compound, symmetry, theory, absorption coefficient at 589 nm [per μm]
hexagonal cesium cadmium chloride, -, r2SCAN+rVV10 with independent particles and HSE06's gap, 0.00
K3Cu3Ta2S8, C2/c, r2SCAN+rVV10 with independent particles and HSE06's gap, 0.00